First-principles data

| compound | symmetry | functional | result |
|---|---|---|---|
| MgCu$_{2}$SiS$_{4}$ | Pmn2$_{1}$ | DFT-PBEsol | cell volume V 292.6 Å³; number of formula units Z 2; volume per atom 18.29 Å³ |
| In2AlAsSb2 | Cm | SevenNet-0 (machine-learned potential) | unit cell volume (Z = 2) 382.6 Å³; volume per atom 31.89 Å³ |
| phase III KNO$_{3}$ | - | CHGNet 0.3.0 (machine-learned potential) | unit cell volume (hexagonal axes, 15 atoms) 248.8 Å³ |
| Zr$_{4}$O$_{2}$SbS | P$\bar{6}$m2 | DFT-r2SCAN | unit-cell volume 129.9 Å³; number of atoms in the cell 8; volume per atom 16.24 Å³ |
| BaSc$_{3}$InO$_{2}$ | P4/nmm | DFT-r2SCAN | conventional cell volume (Z = 2) 285.2 Å³ |
| fcc Ni | - | DFT-PBE | unit cell volume 44.17 Å³; number of atoms in the cell 4 |
| Y$_{2}$AuS | Cmcm | DFT-r2SCAN | unit cell volume 365.0 Å³; number of formula units Z 4; volume per atom 22.81 Å³ |
| Mg$_{4}$CdO$_{5}$ | C2/m | DFT-PBEsol | conventional cell volume 203.0 Å³; number of formula units Z 2 |
| Li$_{2}$TaNbO$_{6}$ | R$\bar{3}$ | DFT-PBE | unit-cell volume (hexagonal axes) 324.2 Å³; number of atoms in the cell 30 |
| Zr$_{5}$Ge$_{4}$ | P6$_{3}$/mcm | DFT-r2SCAN | unit-cell volume 343.4 Å³; number of atoms in the cell 18 |
| Mg$_{3}$Ir$_{2}$RhAl$_{3}$ | P$\bar{6}$2m | SG4 | unit cell volume 137.8 Å³; number of formula units Z 1 |
| WFe$_{2}$B$_{4}$ | Immm | DFT-r2SCAN | unit cell volume (Z = 2) 117.0 Å³; volume per atom 8.360 Å³ |
| Ti$_{4}$CAs$_{3}$ | P6$_{3}$/mmc | DFT-r2SCAN | unit cell volume (16 atoms) 244.3 Å³ |
| RbNaZn$_{2}$Sb$_{2}$ | P$\bar{3}$m1 | r2SCANh | unit cell volume (6 atoms) 176.0 Å³ |
| wurtzite GaAs | - | DFT (LDA) | cell volume (Z = 2) 89.84 Å³ |
| PbSnSSe | R$\bar{3}$m | DFT-PBEsol | unit cell volume (hexagonal axes) 623.1 Å³; number of formula units Z 6 |